Simulation summary

r2SCAN+rVV10 run on ZrGeTe [P4/nmm] finished: depth of a free layer's highest filled level below the vacuum's = 4.82 eV, step in the vacuum level across a free layer = 0.00 eV, calculated excess of a free layer's band gap over the crystal's = 0.00 eV, net moment of a free layer = 0 μB per nm², exfoliation energy = 29.3 meV/Å²